First-principles data

Co2VO4 (Cm) by r2SCAN+U -> unit-cell volume (28 atoms) 295.7 Å³
Sc4PSe3 (I4/mmm) by r2SCAN meta-GGA -> unit-cell volume 320.1 Å³, number of formula units Z 2
Ta5VFeIr (Pmm2) by DFT (PBEsol) -> unit-cell volume (Z = 1) 126.1 Å³
Ta$_2$Ni$_4$Al$_3$Ga$_3$ (#139) by DFT (PBEsol) -> unit-cell volume 316.3 Å³, number of atoms in the cell 24, volume per atom 13.18 Å³
SnGe (F-43m) by DFT-LDA -> unit-cell volume (8 atoms) 226.3 Å³
Mg$_4$Cu$_2$SnGe (#187) by OFR2 -> unit-cell volume 145.9 Å³, number of atoms in the cell 8
In$_3$Ga$_2$AlP$_4$Sb$_2$ (#8) by DFT (PBEsol) -> unit-cell volume (Z = 2) 613.5 Å³
LuTl3 (Pm-3m) by DFT (PBE) -> unit-cell volume 107.6 Å³, number of formula units Z 1, volume per atom 26.89 Å³
Sc4Al3N7 (R3m) by r2SCAN meta-GGA -> unit-cell volume (hexagonal axes) 421.7 Å³, number of atoms in the cell 42
BaPbSr$_2$Hf$_4$O$_{12}$ (#139) by PET-OMat-S (machine-learned potential) -> unit-cell volume (Z = 2) 575.0 Å³
MgNi$_5$B$_2$ (#71) by r2SCAN meta-GGA -> unit-cell volume 165.8 Å³, number of atoms in the cell 16
Co$_4$CuAgAl$_2$ (#65) by HISS -> unit-cell volume (16 atoms) 215.7 Å³